Simulation summary

compound & symmetry & system & functional & lowest optical phonon at the zone centre (negative if imaginary) [cm⁻¹] \\
\hline
CuAl$_{2}$PS$_{2}$ & #119 & - & WC & 82.17 \\
9R-barium ruthenate & #166 & [0001] axis strained by +1.6%, remaining dimensions unchanged & PET-MAD-S 1.6 (machine-learned potential) & 53.45 \\